crystal  symmetry  theory  result
cubic ThPb3  Pm-3m  r²SCAN  unit-cell volume (4 atoms) 117.2 Å³
orthorhombic Rh5CoAl6  Cmmm  HSE12  unit-cell volume (24 atoms) 305.3 Å³
orthorhombic BaAlIn2Ge  Imm2  PET-OMat-S (machine-learned potential)  unit-cell volume (Z = 2) 278.0 Å³
monoclinic Li2Ga2S3Te  C2  SevenNet-0 (machine-learned potential)  unit-cell volume (16 atoms) 362.3 Å³
YMnAl  P-62m  r²SCAN  unit-cell volume 193.3 Å³; number of atoms in the cell 9
trigonal MgCd3Hg2S6  P3m1  r²SCAN  unit-cell volume (12 atoms) 302.0 Å³
orthorhombic V5Cu  Cmmm  MACE-MPA-0 (machine-learned potential)  unit-cell volume 157.1 Å³; number of formula units Z 2
cubic CrCo3  Pm-3m  LDA  unit-cell volume 39.35 Å³; number of atoms in the cell 4; volume per atom 9.837 Å³
cubic BaSrCuAg  F-43m  PET-OMat-S (machine-learned potential)  unit-cell volume (16 atoms) 499.2 Å³; volume per atom 31.20 Å³
tetragonal HfZrGeSnO8  I-4  GGA-PBEsol  unit-cell volume 260.7 Å³; number of formula units Z 2
Nb2MoPt  Fm-3m  HSE06  unit-cell volume 263.7 Å³; number of formula units Z 4; volume per atom 16.48 Å³
MgZnSn2Se3Te  Cm  AM05  unit-cell volume (16 atoms) 433.9 Å³
VGa  P4/mmm  r²SCAN  unit-cell volume 28.72 Å³; number of formula units Z 1; volume per atom 14.36 Å³
rhombohedral Pb2SeTe  R-3m  optB88-vdW  unit-cell volume (hexagonal axes) 809.1 Å³; number of formula units Z 6
tetragonal VNiRhGa  I-4m2  r²SCAN  unit-cell volume (8 atoms) 102.0 Å³; volume per atom 12.75 Å³
tetragonal AgAuGa2Se4  I-4  r2SCAN+rVV10  unit-cell volume (16 atoms) 388.6 Å³
BaScAs  P4/nmm  r2SCAN+rVV10  unit-cell volume (Z = 2) 198.1 Å³; volume per atom 33.02 Å³
Hf2TiRu3Fe3Ge3  Imm2  SevenNet-0 (machine-learned potential)  unit-cell volume 338.2 Å³; number of formula units Z 2
Ta3CdP2S2  P63/mmc  r²SCAN  unit-cell volume (Z = 2) 292.3 Å³
B19 MoRh  -  r²SCAN  unit-cell volume (4 atoms) 58.15 Å³
MoCo2B4  Immm  GGA-PBEsol  unit-cell volume 112.6 Å³; number of atoms in the cell 14
tetragonal NiPdSi4  P4/mmm  PET-OMAD-S (machine-learned potential)  unit-cell volume 86.88 Å³; number of atoms in the cell 6; volume per atom 14.48 Å³
zinc-blende InN  -  r2SCAN+D4  unit-cell volume (8 atoms) 124.3 Å³
HfVIr6  Fm-3m  r²SCAN  unit-cell volume 467.5 Å³; number of atoms in the cell 32; volume per atom 14.61 Å³
Sr3Sc2TeO9  P-3m1  r²SCAN  unit-cell volume 198.0 Å³; number of atoms in the cell 15
Cu2MnSn  Fm-3m  r²SCAN  unit-cell volume (Z = 4) 238.4 Å³; volume per atom 14.90 Å³
monoclinic HfTiGe2O8  Cm  r²SCAN  unit-cell volume (24 atoms) 277.4 Å³
tetragonal RbBaCrF5  I4/mmm  r2SCAN+U+rVV10  unit-cell volume (Z = 4) 532.2 Å³
cubic Li3Ag  Fm-3m  GGA-PBEsol  unit-cell volume 262.3 Å³; number of atoms in the cell 16
monoclinic La4GeBi  C2/c  r²SCAN  unit-cell volume 785.8 Å³; number of atoms in the cell 24
TbNi2Si2  I4/mmm  MACE-MPA-0 (machine-learned potential)  unit-cell volume (10 atoms) 152.6 Å³; volume per atom 15.26 Å³
monoclinic YAgSn2S4  P2/m  GGA-PBEsol  unit-cell volume 177.7 Å³; number of atoms in the cell 8; volume per atom 22.21 Å³